First-principles data

Calculations on ordered NiTe1.5Se0.5 (C2/m) with r2SCAN+rVV10 yield an unscreened Drude plasma energy of 4.19 eV, a minimum unscreened plasma energy over polarizations of 4.09 eV, a lowest bulk plasmon energy of 18.85 eV, a −ε′/ε″ (633 nm) of 0.47, a fraction of incident sunlight absorbed by an opaque specimen of 34 % and a luminous transmittance T_lum for a 10 nm thin film of 24 %.
With r2SCAN, we obtain for Cu4CsSe3 (P4/mmm) an imaginary part of the dielectric constant due to interband transitions at 3 eV of 2.6 and an imaginary part of the dielectric constant due to interband transitions at 5 eV of 7.1.
Calculations on Ni5Sb2 (C2/m) with r2SCAN yield a shear modulus of 57.2 GPa, a modulus of elasticity of 154 GPa, a Poisson ratio (ν) of 0.35, a mass per unit volume of 9.58 g/cm^3, a bulk modulus of 165 GPa and an elastic anisotropy (universal index) of 0.40.
With r2SCAN+SOC, we obtain for Pt_S^0 in PtLa6Se3S2 (P-1) (36 atoms per supercell, pure elements as reference) (remark: doubtful: it includes the strain energy of another functional's geometry) an energy of formation of 2.8 eV.
With r2SCAN, we obtain for AuNb2Ta6 (C2/m) a stiffness matrix element C46 of -8.6 GPa.
Calculations on Zn4Au3Ag2Cu2 (P-3m1) with r2SCAN yield a V/N of 16 Å³/atom.
Calculations on CuCr2O7·2H2O (P2_1/c) with r2SCAN+U+rVV10 yield a ΔE_hull of 12 meV atom⁻¹ and a mass per unit volume of 3.08 g/cm^3. In the lab, CuCr2O7(H2O)2 (triclinic, P-1) shows a density of 2.286 g/cm³ (291 K).
With r2SCAN, we obtain for alpha-CaB2H8 (Fddd) (remark: has imaginary modes) an electronic contribution to the dielectric constant of 2.64, a vibrational part of the static dielectric constant of 2.93, a refractive index (RI) of 1.63, a birefringence δ of 0.040, a sub-bandgap reflectance of 0.057 and an αe of 8.81 Å³ per formula unit.
With PBEsol, we obtain for AlAuSSe (I2_12_12_1) an enthalpy of formation of -0.5 eV per atom.
Calculations on GaIn2Tl5Se8 (P-42m) with r2SCAN+rVV10 yield a computed band gap of 0.7 eV.
With r2SCAN, we obtain for Bi3AgO6 (P2/m) a computed band gap of 0.8 eV.
Calculations on In2IrCa8 (C2/m) with r2SCAN yield a Vzz(In) of -8.27 ×10²¹ V/m², a η of the EFG at In of 0.59, an abs(CQ) for In of 154 MHz and a maximum indium nuclear quadrupole resonance (NQR) frequency of 25.0 MHz.
Calculations on amorphous Nb60Hf33Te7 oxide with r2SCAN (remark: a learned potential made the glass) yield a DC dielectric constant of 21.452.
With SevenNet-0 (machine-learned potential), we obtain for NaSe3 (Imm2) a lowest q = 0 optical phonon frequency ν_opt (minus sign if imaginary) of 34.52 cm⁻¹.
Calculations on Al5Co2Ba (Immm) with r2SCAN yield a NN Co–Al separation of 2.27 Å and a NN Ba–Al separation of 3.52 Å.
With r2SCAN+U, we obtain for SnMn3O8 (P6_3mc) a ΔE_hull of 65 meV atom⁻¹, a mass per unit volume of 5.19 g/cm^3 and a formation energy E_f calculated with spin–orbit coupling (SOC) of -1.805 eV per atom.
Calculations on NdRbS2 (R-3m) with r2SCAN+rVV10 yield a B/G of 1.64, a longitudinal wave velocity of 4.41 km s⁻¹, a transverse elastic wave velocity vt of 2.55 km s⁻¹, a mean sound speed of 2.83 km s⁻¹, a ΘD of 274 K and a minimum lattice thermal conductivity of 0.56 W/m·K.
With r2SCAN, we obtain for Al7Mg2La3 (R-3m) an unscreened Drude plasma energy of 2.96 eV, a minimum unscreened plasma energy over polarizations of 2.84 eV, a lowest bulk plasmon energy of 12.91 eV, a −ε′/ε″ (633 nm) of 0.09, a fraction of incident sunlight absorbed by an opaque specimen of 35 % and a luminous transmittance T_lum for a 10 nm thin film of 15 %.
With r2SCAN+rVV10, we obtain for NbW2MoS8 (Pmm2) an imaginary part of the dielectric constant due to interband transitions at 3 eV of 14 and an imaginary part of the dielectric constant due to interband transitions at 5 eV of 12.
Calculations on PaThSbN2 (I4mm) with r2SCAN yield an in-plane (ab) electron effective mass of 0.68 m₀ and a c-axis electron effective mass of 0.93 m₀.
With r2SCAN, we obtain for Ni_i in O66.67Zr33.33 glass (mean value for the sites sampled) (remark: the same calculation in HSE06 failed its lab check; a learned potential made the glass) an E(3+/2+) - E_VBM of 0.46 eV, an E(2+/+) - E_VBM of 2.14 eV and an E(+/0) - E_VBM of 2.99 eV.
With vdW-DF-cx, we obtain for double perovskite WNiSr2O6 (I4/m) (under uniaxial strain of +2% in the [001] direction, other dimensions fixed) (remark: doubtful) an effective mass of electrons of 0.84 m₀.
Calculations on AuYRaSe3 (Cmcm) with r2SCAN+rVV10 yield a η of the EFG at Ra of 0.94, a Vzz(Y) of 2.72 ×10²¹ V/m² and a η of the EFG at Y of 0.51.
Calculations on Ru3VNb2 (Pmma) with r2SCAN yield a maximum ρλ over the transport axes of 48.7 ×10⁻¹⁶ Ω m².